According to HSE06, Rh1 V1 (P4/mmm, No. 123) has a unit cell volume (Z = 1) of 26.35 Å³.
According to PET-OMat-S (machine-learned potential), B2 Mn2 Y1 (I4/mmm, No. 139) has a unit cell volume (Z = 2) of 119.8 Å³.